Calculated properties

* Ca<sub>2</sub>Ni<sub>3</sub>Si<sub>5</sub> in No. 72: r²SCAN energy above hull 0.0 meV/atom, cohesive energy 4.74 eV/atom, states at Fermi level 0.33 per eV per atom, unenhanced Sommerfeld coefficient 7.7 mJ/(mol K²), density 4.35 g/cm³
* Ru2Rh3Pt3 in Immm: r²SCAN energy above hull 9 meV/atom, cohesive energy 5.78 eV/atom, states at Fermi level 0.99 per eV per atom, unenhanced Sommerfeld coefficient 18.56 mJ/(mol K²), density 16 g/cm³, formation energy with spin-orbit coupling -0.036 eV/atom
* Ce<sub>3</sub>Pb<sub>3</sub>Sn<sub>4</sub> in No. 65: r²SCAN energy above hull 5 meV/atom, cohesive energy 3.94 eV/atom, states at Fermi level 0.56 per eV per atom, unenhanced Sommerfeld coefficient 13.2 mJ/(mol K²), density 8.77 g/cm³
* Co2FeSi in Fm-3m: r²SCAN vibrational entropy (50 K) 2.4 J/(mol K), vibrational entropy (100 K) 16.8 J/(mol K), vibrational entropy (200 K) 56.8 J/(mol K), vibrational entropy (298 K) 89.6 J/(mol K), vibrational entropy (600 K) 154.8 J/(mol K), vibrational entropy (1000 K) 204.4 J/(mol K)
* Hf<sub>3</sub>NbPd<sub>8</sub> in No. 12, on the lattice of NbV3Pd8: PBEsol+DMFT electronic heat capacity coefficient γ 17.09 mJ/(mol K²)
* glassy Fe<sub>67</sub>Hf<sub>8</sub>B<sub>25</sub>: r²SCAN (remark: a learned potential made the glass) vibrational entropy at 300 K 3.01 k_B per atom, zero-point energy 51.0 meV/atom
* Ba<sub>3</sub>Ni<sub>3</sub>Ga<sub>8</sub> in No. 71: r²SCAN energy above hull 140 meV/atom, cohesive energy 3.43 eV/atom, states at Fermi level 0.34 per eV per atom, unenhanced Sommerfeld coefficient 11.3 mJ/(mol K²), density 6.37 g/cm³
* HoSI in No. 59: r²SCAN+rVV10 vibrational entropy (50 K) 24.3 J/(mol K), vibrational entropy (100 K) 53.4 J/(mol K), vibrational entropy (200 K) 95.4 J/(mol K), vibrational entropy (298 K) 123.0 J/(mol K), vibrational entropy (600 K) 174.0 J/(mol K), vibrational entropy (1000 K) 211.8 J/(mol K)
* BaSr<sub>2</sub>In<sub>6</sub> in No. 191: r²SCAN energy above hull 77 meV/atom, cohesive energy 2.78 eV/atom, states at Fermi level 0.56 per eV per atom, unenhanced Sommerfeld coefficient 11.88 mJ/(mol K²), density 5.48 g/cm³
* BaSr2Ge3O9 in P-1: r²SCAN vibrational entropy (50 K) 34 J/(mol K), vibrational entropy (100 K) 106 J/(mol K), vibrational entropy (200 K) 240 J/(mol K), vibrational entropy (298 K) 346 J/(mol K), vibrational entropy (600 K) 570 J/(mol K), vibrational entropy (1000 K) 752 J/(mol K)
* MgSe<sub>2</sub> in No. 58: r²SCAN+rVV10, harmonic, at constant volume harmonic heat capacity at 298 K by r2SCAN 69.9 J/(mol K)
* BaLaNi<sub>2</sub>P<sub>2</sub> in No. 164: PBEsol+DMFT electronic heat capacity coefficient γ 6.846 mJ/(mol K²)
* CrCo<sub>5</sub> in No. 38: PBEsol+DMFT electronic heat capacity coefficient γ 40.692 mJ/(mol K²)
* CuTaS3 in Pnma: r²SCAN vibrational entropy (50 K) 14.5 J/(mol K), vibrational entropy (100 K) 44.0 J/(mol K), vibrational entropy (200 K) 100.0 J/(mol K), vibrational entropy (298 K) 142.0 J/(mol K), vibrational entropy (600 K) 224.0 J/(mol K), vibrational entropy (1000 K) 286.5 J/(mol K)
* TmZr<sub>2</sub> in No. 191: r²SCAN, quasi-harmonic to first order, at constant pressure, with the electrons' part, if any heat capacity at constant pressure at 300 K by r2SCAN 75.6 J/(mol K)
* LuP3O9 (lutetium metaphosphate) in Cc: r²SCAN isochoric heat capacity (50 K) 40 J/(mol K), isochoric heat capacity (100 K) 90 J/(mol K), isochoric heat capacity (200 K) 160 J/(mol K), isochoric heat capacity (298 K) 204 J/(mol K), isochoric heat capacity (600 K) 273 J/(mol K), isochoric heat capacity (1000 K) 303 J/(mol K)